GdYGe2 [Amm2]; GGA-PBEsol; unit cell volume (8 atoms): 178.6 Å³
ordered Ta0.25Nb0.75Co3 [Im-3m]; r²SCAN; conventional cell volume (32 atoms): 373.5 Å³
Ni4Cu2Ag2InSn3 [Imm2]; GGA-PBEsol; conventional cell volume: 407.5 Å³; number of atoms in the cell: 24
ordered Zn0.25Cd0.75Te [R3m]; optPBE-vdW; unit cell volume (hexagonal axes, 24 atoms): 840.6 Å³; volume per atom: 35.02 Å³
2H-barium manganese trioxide [P63/mmc]; SevenNet-0 (machine-learned potential) (remark: not the ground state); cell volume: 144.2 Å³; number of formula units Z: 2
PbRu2SnO6 [P4/mmm]; r²SCAN; volume of the conventional unit cell (Z = 1): 123.2 Å³; volume per atom: 12.32 Å³
Mg2CdSe3 [Cc]; TM; volume of the conventional unit cell: 640.8 Å³; number of formula units Z: 4
MgZnTe2 [I-42d]; r2SCAN+rVV10; unit-cell volume: 491.2 Å³; number of formula units Z: 4
β-tin Ge [I41/amd]; GGA-PBE; unit cell volume: 77.74 Å³; number of atoms in the cell: 4
CaNiO2 [P4/mmm]; r²SCAN; unit cell volume (4 atoms): 45.46 Å³; volume per atom: 11.36 Å³
NbZn3Ga3 [R-3m]; r²SCAN; unit cell volume (hexagonal axes): 350.9 Å³; number of formula units Z: 3
K2H2S [C2/c]; r²SCAN; cell volume V (20 atoms): 410.3 Å³